First-principles data

a-Al–Si–Mg–O (18.9 at.% Al, 14.8 at.% Si, 4.2 at.% Mg and 62.1 at.% O) | r2SCAN+rVV10 (remark: a learned potential made the glass; this method failed its lab check; its conductivities tend to be low) | Allen–Feldman κ at 600 K: 1.40 W/mK
amorphous Ge40Se39S21 | r2SCAN+rVV10 (remark: a learned potential made the glass; this method failed its lab check; its conductivities tend to be low) | Allen–Feldman κ at 600 K: 0.185 W/mK
a-Zn–Sn–Ga–O (21.9 at.% Zn, 15.7 at.% Sn, 3.7 at.% Ga and 58.8 at.% O) | r2SCAN+rVV10 (remark: a learned potential made the glass; this method failed its lab check; its conductivities tend to be low) | Allen–Feldman κ at 100 K: 0.459 W/mK | Allen–Feldman κ at 150 K: 0.602 W/mK | Allen–Feldman κ at 200 K: 0.699 W/mK | Allen–Feldman κ at 250 K: 0.766 W/mK | Allen–Feldman κ at 400 K: 0.869 W/mK | Allen–Feldman κ at 500 K: 0.900 W/mK
a-Sn–Si–Ge–O (16.7 at.% Sn, 10 at.% Si, 6.7 at.% Ge and 66.7 at.% O) | r2SCAN+rVV10 (remark: a learned potential made the glass; this method failed its lab check; its conductivities tend to be low) | Allen–Feldman κ at 100 K: 0.357 W/mK | Allen–Feldman κ at 150 K: 0.463 W/mK | Allen–Feldman κ at 200 K: 0.531 W/mK | Allen–Feldman κ at 250 K: 0.578 W/mK | Allen–Feldman κ at 400 K: 0.655 W/mK | Allen–Feldman κ at 500 K: 0.681 W/mK
a-GeAsSbSe (atomic ratio Ge:As:Sb:Se = 31:11:16:42) | r2SCAN+rVV10 (remark: a learned potential made the glass; this method failed its lab check; its conductivities tend to be low) | Allen–Feldman κ at 100 K: 0.155 W/mK | Allen–Feldman κ at 150 K: 0.164 W/mK | Allen–Feldman κ at 200 K: 0.168 W/mK | Allen–Feldman κ at 250 K: 0.170 W/mK | Allen–Feldman κ at 400 K: 0.173 W/mK | Allen–Feldman κ at 500 K: 0.173 W/mK
amorphous Si72Y28 oxynitride with 48% N | r2SCAN+rVV10 (remark: a learned potential made the glass; this method failed its lab check; its conductivities tend to be low) | Allen–Feldman κ at 100 K: 0.393 W/mK | Allen–Feldman κ at 150 K: 0.573 W/mK | Allen–Feldman κ at 200 K: 0.706 W/mK | Allen–Feldman κ at 250 K: 0.805 W/mK | Allen–Feldman κ at 400 K: 0.980 W/mK | Allen–Feldman κ at 500 K: 1.04 W/mK
amorphous La82Zr18 oxide | r2SCAN+rVV10 (remark: a learned potential made the glass; this method failed its lab check; its conductivities tend to be low) | Allen–Feldman κ at 600 K: 0.832 W/mK
amorphous Ta48Hf26Al15Nb11 oxide | r2SCAN+rVV10 (remark: a learned potential made the glass; this method failed its lab check; its conductivities tend to be low) | Allen–Feldman κ at 600 K: 0.838 W/mK
a-GaAsSe (atomic ratio Ga:As:Se = 20:44:36) | r2SCAN+rVV10 (remark: a learned potential made the glass; this method failed its lab check; its conductivities tend to be low) | Allen–Feldman κ at 600 K: 0.177 W/mK
amorphous La60Zr40 oxynitride with 5% N | r2SCAN+rVV10 (remark: a learned potential made the glass; this method failed its lab check; its conductivities tend to be low) | Allen–Feldman κ at 100 K: 0.419 W/mK | Allen–Feldman κ at 150 K: 0.562 W/mK | Allen–Feldman κ at 200 K: 0.658 W/mK | Allen–Feldman κ at 250 K: 0.721 W/mK | Allen–Feldman κ at 400 K: 0.814 W/mK | Allen–Feldman κ at 500 K: 0.841 W/mK
a-Ca–Al–Si–O (16.4 at.% Ca, 13.6 at.% Al, 11.1 at.% Si and 58.9 at.% O) | r2SCAN+rVV10 (remark: a learned potential made the glass; this method failed its lab check; its conductivities tend to be low) | Allen–Feldman κ at 100 K: 0.512 W/mK | Allen–Feldman κ at 150 K: 0.705 W/mK | Allen–Feldman κ at 200 K: 0.831 W/mK | Allen–Feldman κ at 250 K: 0.915 W/mK | Allen–Feldman κ at 400 K: 1.05 W/mK | Allen–Feldman κ at 500 K: 1.09 W/mK
a-Al–P–O (25 at.% Al, 10.7 at.% P and 64.3 at.% O) | r2SCAN+rVV10 (remark: a learned potential made the glass; this method failed its lab check; its conductivities tend to be low) | Allen–Feldman κ at 100 K: 0.450 W/mK | Allen–Feldman κ at 150 K: 0.669 W/mK | Allen–Feldman κ at 200 K: 0.834 W/mK | Allen–Feldman κ at 250 K: 0.955 W/mK | Allen–Feldman κ at 400 K: 1.16 W/mK | Allen–Feldman κ at 500 K: 1.23 W/mK
a-Zr–Si–Hf–O (18 at.% Zr, 11.7 at.% Si, 3.7 at.% Hf and 66.7 at.% O) | r2SCAN+rVV10 (remark: a learned potential made the glass; this method failed its lab check; its conductivities tend to be low) | Allen–Feldman κ at 100 K: 0.412 W/mK | Allen–Feldman κ at 150 K: 0.574 W/mK | Allen–Feldman κ at 200 K: 0.689 W/mK | Allen–Feldman κ at 250 K: 0.772 W/mK | Allen–Feldman κ at 400 K: 0.909 W/mK | Allen–Feldman κ at 500 K: 0.955 W/mK
a-Al–Sr–Zr–O (29.8 at.% Al, 6 at.% Sr, 4.4 at.% Zr and 59.7 at.% O) | r2SCAN+rVV10 (remark: a learned potential made the glass; this method failed its lab check; its conductivities tend to be low) | Allen–Feldman κ at 100 K: 0.451 W/mK | Allen–Feldman κ at 150 K: 0.667 W/mK | Allen–Feldman κ at 200 K: 0.827 W/mK | Allen–Feldman κ at 250 K: 0.944 W/mK | Allen–Feldman κ at 400 K: 1.14 W/mK | Allen–Feldman κ at 500 K: 1.21 W/mK
a-Zn–In–Ga–O (18.8 at.% Zn, 13.1 at.% In, 11.8 at.% Ga and 56.2 at.% O) | r2SCAN+rVV10 (remark: a learned potential made the glass; this method failed its lab check; its conductivities tend to be low) | Allen–Feldman κ at 100 K: 0.465 W/mK | Allen–Feldman κ at 150 K: 0.602 W/mK | Allen–Feldman κ at 200 K: 0.693 W/mK | Allen–Feldman κ at 250 K: 0.754 W/mK | Allen–Feldman κ at 400 K: 0.846 W/mK | Allen–Feldman κ at 500 K: 0.873 W/mK
a-La–Mg–Si–O (26.8 at.% La, 12.1 at.% Mg, 2.9 at.% Si and 58.2 at.% O) | r2SCAN+rVV10 (remark: a learned potential made the glass; this method failed its lab check; its conductivities tend to be low) | Allen–Feldman κ at 100 K: 0.428 W/mK | Allen–Feldman κ at 150 K: 0.573 W/mK | Allen–Feldman κ at 200 K: 0.670 W/mK | Allen–Feldman κ at 250 K: 0.734 W/mK | Allen–Feldman κ at 400 K: 0.826 W/mK | Allen–Feldman κ at 500 K: 0.853 W/mK